Computed values

r2SCAN+rVV10 predicts that C2H2KN5O2 (P21/c) has a second-order elastic constant C46 of -0.5 GPa. DFT (r2SCAN) gives PdY2Si3 (P6/mmm) a second-order elastic constant C11 of 250 GPa, a second-order elastic constant C12 of 91.1 GPa, a second-order elastic constant C13 of 48.6 GPa, a second-order elastic constant C33 of 153 GPa and a second-order elastic constant C44 of 59.9 GPa. DFT (r2SCAN) predicts that YPd3Zn9 (C2/m) has a second-order elastic constant C44 of 67.7 GPa, a second-order elastic constant C55 of 39.9 GPa, a second-order elastic constant C66 of 48.5 GPa, a second-order elastic constant C15 of 0.2 GPa, a second-order elastic constant C25 of -1.2 GPa and a second-order elastic constant C35 of 1.5 GPa. r2SCAN+rVV10 predicts that BiBaK (P63/mmc) has a second-order elastic constant C11 of 42.9 GPa, a second-order elastic constant C12 of 23.6 GPa, a second-order elastic constant C13 of 8.5 GPa, a second-order elastic constant C33 of 45.3 GPa and a second-order elastic constant C44 of 16.0 GPa. r2SCAN+rVV10 gives C4H6CdO6 (P-1) a second-order elastic constant C24 of 2.1 GPa, a second-order elastic constant C25 of -18.1 GPa, a second-order elastic constant C26 of -1.3 GPa, a second-order elastic constant C34 of -2.3 GPa, a second-order elastic constant C35 of -33.5 GPa and a second-order elastic constant C36 of -0.7 GPa. DFT (r2SCAN) predicts that ScBiLaO2 (Cmcm) (remark: elastically unstable) has a second-order elastic constant C44 of -0.3 GPa, a second-order elastic constant C55 of 34.9 GPa and a second-order elastic constant C66 of -4.8 GPa. r2SCAN+rVV10 predicts that C10H8CoN2O6V2 (P-1) has a second-order elastic constant C24 of 5.2 GPa, a second-order elastic constant C25 of 2.7 GPa, a second-order elastic constant C26 of -6.1 GPa, a second-order elastic constant C34 of 4.7 GPa, a second-order elastic constant C35 of -40.8 GPa and a second-order elastic constant C36 of -0.9 GPa. DFT (r2SCAN) predicts that ordered Zr0.5Ti0.5O2 (I41/a) (remark: elastically unstable) has a second-order elastic constant C16 of 60.2 GPa.